Simulation summary

Q: What does PBEsol+DMFT give for CoNi3Fe2 (P2/m)?
A: The largest lasting moment of a d shell in the paramagnet is 2.182 μB and the largest instantaneous moment of a d shell is 2.559 μB.

Task: estimate the PBEsol+DMFT result for Fe2Sb3 (R-3c, #167) (+0.75% biaxial strain in the (0001) plane).
Answer: largest lasting moment of a d shell in the paramagnet 0.459 μB, largest instantaneous moment of a d shell 1.756 μB and mass enhancement of the quasiparticles 1.528

Q: What does PBEsol+DMFT give for Pb2FeTaO6 (P4/mmm, #123) (-3.6% biaxial strain in the (110) plane) (remark: not the ground state)?
A: The largest lasting moment of a d shell in the paramagnet is 4.619 μB and the largest instantaneous moment of a d shell is 4.653 μB.

Q: What does PBEsol+DMFT give for PdV2O6 (P-1, #2) (on the lattice of CuV2O6)?
A: The largest lasting moment of a d shell in the paramagnet is 0.029 μB and the largest instantaneous moment of a d shell is 1.438 μB.

Task: estimate the PBEsol+DMFT result for Co3Si (Cmcm, #63).
Answer: largest lasting moment of a d shell in the paramagnet 0.878 μB, largest instantaneous moment of a d shell 1.611 μB and mass enhancement of the quasiparticles 2.046

Task: estimate the PBEsol+DMFT result for a (001) surface slab of AgSnMnTe3 (about 9 Å thick (on the ordered crystal's own axes), with S for the outermost Te).
Answer: largest lasting moment of a d shell in the paramagnet 4.366 μB and largest instantaneous moment of a d shell 4.444 μB

Q: What does PBEsol+DMFT give for A15 V3Au (Pm-3n)?
A: The largest lasting moment of a d shell in the paramagnet is 0.511 μB and the largest instantaneous moment of a d shell is 1.975 μB.

Q: What does PBEsol+DMFT give for Sc2Ni2GaSi (C2/m, #12)?
A: The largest lasting moment of a d shell in the paramagnet is 0.057 μB, the largest instantaneous moment of a d shell is 1.017 μB and the mass enhancement of the quasiparticles is 1.107.

Task: estimate the PBEsol+DMFT result for the (010) surface of HNiOCl (R3m) (6.5 Å film).
Answer: largest lasting moment of a d shell in the paramagnet 1.878 μB and largest instantaneous moment of a d shell 1.911 μB

Q: What does PBEsol+DMFT give for Zr2CoRuSi2 (C2/m, #12)?
A: The largest lasting moment of a d shell in the paramagnet is 0.095 μB, the largest instantaneous moment of a d shell is 1.468 μB and the mass enhancement of the quasiparticles is 1.120.

Q: What does PBEsol+DMFT give for LuNi2Si2 (I4/mmm, #139)?
A: The largest lasting moment of a d shell in the paramagnet is 0.071 μB, the largest instantaneous moment of a d shell is 0.982 μB and the mass enhancement of the quasiparticles is 1.164.

Q: What does PBEsol+DMFT give for the (110) surface of HfZrMoIr (F-43m, #216) (6.9 Å film)?
A: The largest lasting moment of a d shell in the paramagnet is 0.540 μB, the largest instantaneous moment of a d shell is 1.874 μB and the mass enhancement of the quasiparticles is 1.202.

Task: estimate the PBEsol+DMFT result for Mn6Fe3CoGe6 (P312, #149).
Answer: largest lasting moment of a d shell in the paramagnet 2.699 μB and largest instantaneous moment of a d shell 3.084 μB

Task: estimate the PBEsol+DMFT result for a neutral Co-on-Ta antisite (site 2 of 2) in Ta3NbCo12 (P-6m2) (48-atom cell).
Answer: largest lasting moment of a d shell in the paramagnet 0.510 μB

Q: What does PBEsol+DMFT give for Cs2ScRuO6 (Fm-3m, #225)?
A: The largest lasting moment of a d shell in the paramagnet is 0.379 μB, the largest instantaneous moment of a d shell is 1.734 μB and the mass enhancement of the quasiparticles is 1.203.

Task: estimate the PBEsol+DMFT result for TiNb2Mo3 (Cmmm, #65) (+1.5% biaxial strain in the (010) plane, other dimensions held).
Answer: largest lasting moment of a d shell in the paramagnet 0.162 μB, largest instantaneous moment of a d shell 1.777 μB and mass enhancement of the quasiparticles 1.137